With r²SCAN + SOC, we obtain for p-type carriers in TaGa<sub>3</sub> (I4/mmm) (remark: The undoped crystal's own electrons and holes change the coefficient by 10 μV/K or more up to 10²¹ per cm³ at 300 K, up to 10²¹ at 600 K and up to 10²¹ at 900 K, and the second set's often at heavier doping and lower temperature too. Those values, of which some even have their sign reversed, hang on the overlap, and on giving electrons and holes the same relaxation time. HSE06 gives these bands no gap) a peak thermoelectric power factor per relaxation time at 300 K of 1.9 ×10¹⁰ W/(m K² s), a peak thermoelectric power factor per relaxation time at 600 K of 3.6 ×10¹⁰ W/(m K² s) and a peak thermoelectric power factor per relaxation time at 900 K of 2.2 ×10¹⁰ W/(m K² s).
Calculations on Ca5AuZn2 (I4/mcm) with r2SCAN yield a V/N of 28.5 A^3/atom.
Calculations on CaBiCuS<sub>3</sub> (P2<sub>1</sub>/m) with r2SCAN yield a modulus of elasticity in shear of 25.5 GPa, a modulus of elasticity in tension of 66.8 GPa, a Poisson's ratio (μ) of 0.31, a volumetric mass density of 5.07 g/cm³, a hydrostatic bulk modulus of 58.0 GPa and a universal anisotropy of 0.89.
With r²SCAN+U, we obtain for TlMgNpCl<sub>6</sub> (P-31c) a magnitude of the Np spin magnetic moment with spin-orbit coupling of 3.58 μB and a net μ<sub>spin</sub> (SOC) of 3.88 μB per formula unit.
With r2SCAN, we obtain for Zr3O3N2 (Cmcm) a ratio of bulk modulus to shear modulus of 2.47, a longitudinal speed of sound of 7.47 km s⁻¹, a transverse sound velocity of 3.83 km s⁻¹, a Debye velocity of 4.29 km s⁻¹, a Debye temperature T<sub>D</sub> of 526 K and a κ<sub>L</sub>,min of 1.4 W/(m·K).
With r2SCAN, we obtain for Pt<sub>2</sub>Cu<sub>2</sub>Al (R-3m) a density of states within about 0.2 eV of the Fermi energy of 0.548 states/eV per atom, a polycrystalline shear modulus in the Voigt-Reuss-Hill approximation of 65.52 GPa, a polycrystalline Young's modulus (Hill) of 176.3 GPa, an elastic stiffness constant C<sub>11</sub> of 307.9 GPa, an elastic stiffness constant C<sub>12</sub> of 152.4 GPa and an elastic stiffness constant C<sub>13</sub> of 120.3 GPa.
Calculations on N in an interstitial position in Nb<sub>2</sub>Te<sub>3</sub> (C2/m) with r²SCAN+rVV10 yield an interstitial nitrogen binding energy of -0.53 eV, a volume change on inserting one N atom of 10.2 Å^3 and a N-induced change in net cell magnetic moment (one atom added) of 0.00 μB.
With r2SCAN, we obtain for Ti<sub>2</sub>IrAl<sub>3</sub> (P6<sub>3</sub>/mmc) a calculated energy gap including spin-orbit interaction of 0.00 eV.
With r²SCAN with HSE06 band edges, we obtain for O-site N in Ag<sub>2</sub>SO<sub>3</sub> (P2<sub>1</sub>/c) (site 4e at 0.16 0.62 0.13) a (+1/0) charge transition level above the VBM of 0.51 eV, a (+1/0) charge transition level below the CBM of 3.00 eV, a (0/-1) charge transition level above the VBM of 1.15 eV and a (0/-1) charge transition level below the CBM of 2.36 eV.
Calculations on DyRuAsO (P4/nmm) with r2SCAN yield a Re(ε) at 633 nm of 17 and an optical dielectric constant (imaginary part, 633 nm) of 13.
Calculations on Ba<sub>2</sub>Sr<sub>3</sub>Ge<sub>2</sub>N<sub>6</sub> (C2/c) with HSE06 yield a total magnetic moment per atom of 0.00 μB/atom.
With r²SCAN+rVV10, we obtain for the Mo<sub>2</sub>C(010)/BaO<sub>2</sub>(110) interface a smallest cross-interface atomic separation of 1.80 Å and an interfacial dipole energy of 2.84 eV.
With HSE06, we obtain for RbGaTe<sub>2</sub> (I4/mcm) a lowest Γ-point phonon frequency excluding acoustic modes (imaginary reported as negative) of 47.85 cm⁻¹.
Calculations on C<sub>15</sub>H<sub>9</sub>F<sub>5</sub>N<sub>2</sub>O<sub>3</sub> (P-1) with r²SCAN+rVV10 yield an E<sub>hull</sub> of 400 meV/atom, an E<sub>coh</sub> per atom of 5.08 eV/atom and a volumetric mass density of 1.75 g/cm³.
With r²SCAN with HSE06 band edges, we obtain for H in an interstitial position in Cu<sub>2</sub>CdSiTeSe<sub>3</sub> (Cm) (in the growth that favours it most) an E<sub>form</sub> at the VBM (q = +1) of 1.08 eV and an E<sub>form</sub> at the VBM (q = -1) of 2.40 eV.
Calculations on SrLuCuSe3 (Cmcm) with r2SCAN yield an E<sub>hull</sub> of 0.0 meV/atom, an E<sub>coh</sub> per atom of 4.69 eV/atom and a volumetric mass density of 6.56 g/cm³.